Computed values

With DD-RSH-CAM, we obtain for Br<sub>Se</sub> in BiIrSe in P2<sub>1</sub>3 (remark: further charges may be stable) a trap level E<sub>t</sub> − E<sub>v</sub> (1+/0) of 1.01 eV and a donor ionization energy (1+/0) of 0.00 eV.
With r²SCAN, we obtain for the Al<sub>Ga</sub>-C<sub>Ga</sub> complex in wurtzite GaN in P6<sub>3</sub>mc (remark: at or just beyond a band edge in HSE06) a trap level E<sub>t</sub> − E<sub>v</sub> (1+/0) of 2.48 eV.
Calculations on V<sub>O</sub> in ilmenite-type MgSiO<sub>3</sub> with DD-RSH-CAM yield a trap level E<sub>t</sub> − E<sub>v</sub> (2+/1+) of 5.54 eV, a trap depth E<sub>c</sub> − E<sub>t</sub> (2+/1+) of 4.66 eV, a trap level E<sub>t</sub> − E<sub>v</sub> (1+/0) of 5.77 eV, a donor ionization energy (1+/0) of 4.44 eV, an acceptor ionization energy (0/1-) of 9.02 eV and a trap depth E<sub>c</sub> − E<sub>t</sub> (0/1-) of 1.18 eV.
Calculations on Mg<sub>Ga</sub> in ordered GaSb<sub>0.5</sub>As<sub>0.5</sub> in I-42d with r2SCAN+rVV10 with HSE06 band edges yield an acceptor ionization energy (0/1-) of 0.01 eV and a trap depth E<sub>c</sub> − E<sub>t</sub> (0/1-) of 1.05 eV.